Simulation summary

* H in Rh with 8000 ppm of Cu impurities (+0.7 GPa, 145 °C): PBE with harmonic transition-state theory and trapping (remark: positive pressure is hydrostatic tension) log10(D_app [m²/s]) -12.19, log10(permeability, mol/(s·m·Pa^0.5)) -14.95